Simulation summary

- W₂Ge (Ibam): r2SCAN meta-GGA unit cell volume (12 atoms) 183.5 Å³, volume per atom 15.29 Å³
- cubic BP: rSCAN unit cell volume (Z = 4) 92.71 Å³